CuAl0.367Sc0.633O2 (P63/mmc), chemically disordered alloy by r2SCAN -> cell volume per atom 11.7 Å³ per atom
ZrNbSb (I4/mmm) by PBEsol -> cell volume per atom 20.6 Å³ per atom